## monoclinic Er2SiO5 in P21/c, #14
DFT (r2SCAN) results
ω_max: 1080 cm^-1
ωLO,max at Γ: 1074 cm^-1
average phonon frequency: 407 cm^-1
Debye temperature ΘD based on the mean phonon frequency ⟨ω⟩: 780 K
largest gap in the vibrational density of states (VDOS): 229 cm^-1
phonon zero-point energy EZP: 75.6 meV atom⁻¹